{"compound": "Zr5Au3S", "space_group": "P63/mcm", "method": "DFT (r2SCAN)", "Fermi-level density of states [per eV per atom]": 0.85}
{"compound": "Co2PtSc5", "space_group": "I4/mcm", "method": "DFT (r2SCAN)", "Fermi-level density of states [per eV per atom]": 0.74}
{"compound": "PrFe4P12", "space_group": "Im-3", "method": "DFT (r2SCAN)", "Fermi-level density of states [per eV per atom]": 0.37}
{"compound": "Bi2Er6Mn", "space_group": "P-62m", "method": "r2SCAN+rVV10", "Fermi-level density of states [per eV per atom]": 0.38}
{"compound": "MgRu2Zn", "space_group": "P4mm", "method": "DFT (r2SCAN)", "Fermi-level density of states [per eV per atom]": 0.31}
{"compound": "Rb3PtP2", "space_group": "C2/c", "method": "r2SCAN+rVV10", "Fermi-level density of states [per eV per atom]": 0.13}
{"compound": "Al2In2RhSr", "space_group": "Pmma", "method": "DFT (r2SCAN)", "Fermi-level density of states [per eV per atom]": 0.22}
{"compound": "Au10CaCu2", "space_group": "Fmmm", "method": "DFT (r2SCAN)", "Fermi-level density of states [per eV per atom]": 0.27}